{"compound": "Cs3AuGe4", "space_group": "Pmmn", "system": "at 300 K", "method": "DFT (r2SCAN)", "lattice thermal conductivity along the a axis within a single 100 nm grain [W m⁻¹ K⁻¹]": 0.30, "b-axis κph within one 100 nm crystallite [W m⁻¹ K⁻¹]": 0.24, "lattice contribution to the thermal conductivity along c within one grain of size 100 nm [W m⁻¹ K⁻¹]": 0.48}
{"compound": "O12PtSr4Ti3", "space_group": "No. 83", "method": "r2SCAN + SOC", "remark": "The undoped crystal's own electrons and holes change the coefficient by 10 μV/K or more up to 10¹⁸ per cm³ at 900 K, and the second set's often at heavier doping and lower temperature too. Those values hang on the gap, and on giving electrons and holes the same relaxation time. r2SCAN usually makes a gap too narrow. HSE06 gives these bands a gap of 2.66 eV", "intrinsic σ/τ at 900 K [×10¹⁸ per Ω m s]": 0.0020}